DFT results

crystal  symmetry  method  remark  highest Γ-point phonon frequency [1/cm]
tetragonal K2CdGeSe4  No. 121  PET-OMat-S (machine-learned potential)  without LO-TO splitting  258
Rb2PtSe2  Immm  r2SCAN+rVV10  without LO-TO splitting  215